Computed values

Q: What does a calculation of the electrons' pair interaction (RPA screening on LDA's bands, with Morel-Anderson retardation) give for TiZr$_{2}$N$_{3}$ in Immm, orthorhombic?
A: The Coulomb repulsion μ* for phonons of 25 meV is 0.11.